Simulation summary

r²SCAN+rVV10 predicts that Fm-3m TaN(100) on Fm-3m NbN(100) has a work of separation of 3.47 J/m², a shortest distance across of 2.21 Å and a contact potential of -0.127 eV. r²SCAN+rVV10 gives a hexagonal CaAgP(10$\bar{1}$0)/orthorhombic BaCl$_2$(001) stack a work of separation of 0.705 J/m², a shortest distance across of 2.73 Å and an interface dipole of 1.27 eV. r²SCAN+rVV10 gives an antiperovskite Ti$_3$AlN(100)/zinc-blende AlSb(100) stack (remark: this method failed a lab check: work of separation) a work of separation of 1.68 J/m². r²SCAN+rVV10 predicts that a hexagonal Hf(0001)/cubic SrMg(110) stack has a work of separation of 1.99 J/m², a shortest distance across of 3.01 Å and a contact potential of 1.71 eV.